First-principles data

| crystal | space group | functional | E_above_hull [meV/atom] | energy of cohesion [eV atom⁻¹] | mass per unit volume [g/cc] | formation energy with SOC [eV atom⁻¹] |
|---|---|---|---|---|---|---|
| Au(AsF6)F | Imma, orthorhombic | DFT-r2SCAN | 16 | 3.20 | 4.69 | -1.821 |